Computed values

- strontium gallate in P21, missing Ga atom, 2a site at x = 0.29, y = 0.33, z = 0.81, growth conditions giving the lowest defect formation energy: r2SCAN with HSE06 band edges defect formation energy at the valence band maximum (q = +3) 1.70 eV, defect formation energy at the valence band maximum (q = +2) 2.11 eV, defect formation energy at the valence band maximum (q = +1) 3.49 eV, defect formation energy at the valence band maximum (q = 0) 5.25 eV, defect formation energy at the valence band maximum (q = -1) 7.07 eV, defect formation energy at the valence band maximum (q = -2) 10.08 eV
- Sm3Ga in Pm-3m: DFT (r2SCAN) plasma frequency ωp 4.0 eV, vF,rms 0.38 ×10⁶ m/s, logarithmic moment ωln of the Eliashberg function 6.7 meV, ħω̄_2 8.3 meV, λ⟨ω²⟩ 100 meV², phonon energy ħω where cumulative λ(ω) reaches λ/2 7.0 meV
- Mg5Rb2As4 in Cmcm, O on the As site, 8f (0, 0.27, 0.1), growth conditions giving the lowest defect formation energy: r2SCAN+rVV10 with HSE06 band edges defect formation energy at the valence band maximum (q = +1) 1.26 eV, defect formation energy at the valence band maximum (q = 0) 2.72 eV, defect formation energy at the valence band maximum (q = -1) 4.75 eV
- post-perovskite magnesium metagermanate: DFT (r2SCAN) square root of the per-axis mean-square displacement (MSD) of Mg at 0 K 0.060 Å, square root of the per-axis mean-square displacement (MSD) of Ge at 0 K 0.033 Å, square root of the per-axis mean-square displacement (MSD) of O at 0 K 0.050 Å